Cr3NiP4 (space group Cm) / PET-OMat-S (machine-learned potential) / unit cell volume (32 atoms): 396.1 Å³
Pt4Cu3Al (space group I4/mmm) / PET-OMAD-S (machine-learned potential) / unit cell volume: 214.4 Å³ / number of atoms in the cell: 16
Cd2SeTe (space group P-4m2) / PBE+D3(BJ) / unit cell volume: 127.2 Å³ / number of atoms in the cell: 4 / volume per atom: 31.80 Å³
SrMg2Pt (space group R3m) / r2SCAN+SOC / unit cell volume (hexagonal axes): 314.8 Å³ / number of atoms in the cell: 12 / volume per atom: 26.23 Å³
B2 MgAg (space group Pm-3m) / r2SCAN / unit cell volume (Z = 1): 35.93 Å³
B2 CsI / BLYP / unit cell volume (Z = 1): 112.1 Å³ / volume per atom: 56.07 Å³
C40 NbSi2 (space group P6422) / PET-OMAD-S (machine-learned potential) / unit cell volume (Z = 3): 129.6 Å³
HfV2O7 (space group Pmmn) / r2SCAN+U / unit cell volume: 300.8 Å³ / number of atoms in the cell: 20
Zr4C2PCl2 (space group P6_3/mmc) / r2SCAN / unit cell volume: 317.0 Å³ / number of atoms in the cell: 18 / volume per atom: 17.61 Å³
FeAlGe (space group P4/nmm) / vdW-DF3-opt1 / unit cell volume (Z = 2): 84.49 Å³
LaTaO4 (space group C2/c) / r2SCAN / unit cell volume (Z = 4): 331.7 Å³ / volume per atom: 13.82 Å³
CaCr2Se4 (space group P2/m) / r2SCAN / unit cell volume: 160.2 Å³ / number of formula units Z: 1 / volume per atom: 22.89 Å³
K2TeS3 (space group P2_1/c) / r2SCAN+rVV10 / unit cell volume: 739.9 Å³ / number of atoms in the cell: 24 / volume per atom: 30.83 Å³
CsRbI2 (space group P-3m1) / r2SCAN / unit cell volume: 219.1 Å³ / number of formula units Z: 1
BaPbTi2O6 (space group P4/mmm) / PBEsol / unit cell volume (Z = 1): 123.5 Å³
L12 NiPt3 / PBEsol / unit cell volume (Z = 1): 55.91 Å³ / volume per atom: 13.98 Å³
HgIn2S4 (space group Fd-3m) / vdW-DF2 / unit cell volume: 1468 Å³ / number of atoms in the cell: 56 / volume per atom: 26.22 Å³
LaYAu2Bi4 (space group P4mm) / r2SCAN+rVV10 / unit cell volume (8 atoms): 213.2 Å³
LiCuTe (space group F-43m) / r2SCAN / unit cell volume (12 atoms): 240.1 Å³
TlMn2S4 (space group P2/m) / r2SCAN+U / unit cell volume (Z = 1): 162.2 Å³
Ni (space group Fm-3m) / SevenNet-0 (machine-learned potential) / unit cell volume (4 atoms): 43.04 Å³
TaMo2 (space group P4/mmm) / PBEsol / unit cell volume: 95.91 Å³ / number of atoms in the cell: 6
La2ScNi2PtC4 (space group Cm) / r2SCAN / unit cell volume (Z = 2): 300.0 Å³ / volume per atom: 15.00 Å³
WMo2Tc (space group Fm-3m) / r2SCAN / unit cell volume: 246.2 Å³ / number of formula units Z: 4 / volume per atom: 15.39 Å³
Pd2Ni4ZnCd5 (space group I4/mmm) / r2SCAN+rVV10 / unit cell volume (24 atoms): 352.6 Å³ / volume per atom: 14.69 Å³
CrCo2PtN (space group P4/mmm) / LDA (remark: doubtful) / unit cell volume (5 atoms): 51.56 Å³
NaHg2GaTe4 (space group I-42m) / PBEsol / unit cell volume (16 atoms): 545.3 Å³
EuAu4As4P2 (space group C2/c) / PBE+U / unit cell volume: 964.0 Å³ / number of atoms in the cell: 44 / volume per atom: 21.91 Å³
Mg5Ni (space group P4/mmm) / r2SCAN / unit cell volume (Z = 1): 116.2 Å³
Mg5ZnCdSe7 (space group Imm2) / PET-OMat-S (machine-learned potential) / unit cell volume (28 atoms): 592.3 Å³
Li2InGaTe4 (space group I-4) / r2SCAN+rVV10 / unit cell volume: 497.1 Å³ / number of atoms in the cell: 16
wurtzite ZnSe / PET-MAD-S 1.6+D3(BJ) (machine-learned potential) / unit cell volume (Z = 2): 89.55 Å³ / volume per atom: 22.39 Å³